Calculated properties

formula; space group; case; method; remark; total magnetic moment per atom [μ_B/atom]
Ba3CoO5; I4/mcm; -; DFT-r2SCAN; -; 0.00
AgAsSe; Pnma, no. 62; -; DFT-r2SCAN; -; 0.00
AlMgH₅; P2₁/c, no. 14; -; DFT-r2SCAN; -; 0.00
AmTl₃S₃; P2₁/m, no. 11; -; r2SCAN+rVV10; -; 0.86
PuMgRbTe₃; P2₁/m, no. 11; -; r2SCAN+rVV10; -; 0.00
NbVF6; I4/mmm; +1.5% biaxial strain in the (001) plane; DFT-PBEsol; -; 0.00
TiZn₄O₅; Pm, no. 6; -; r2SCAN+U; -; 0.00
BeCo₄GeB₂; I4/mcm, no. 140; -; DFT-r2SCAN; the magnetic order is undecided; 0.00
ordered BeSe₀.₈S₀.₂; I4̄m2, no. 119; -; r2SCAN+rVV10; -; 0.00
VFeKS₃; P2₁/m, no. 11; -; DFT-r2SCAN; -; 0.00
La₇PmBi₇O₃₂I; P1, no. 1; -; DFT-r2SCAN; 4f moments left out; 0.00
Ti2Mo5Co; Pmmm; +3% uniaxial strain along [100]; DFT-PBEsol; -; 0.10